B1 Hf4 N2 (space group Cmcm, orthorhombic), (1 3 0) face
functional: r²SCAN
remark: on (130), N next to Hf, H to B and Hf
barrier to splitting adsorbed NH3 in r2SCAN: 0.53 eV
energy of NH3's fragments side by side in r2SCAN: -2.34 eV
transition-state energy for splitting NH3 in r2SCAN: -0.575 eV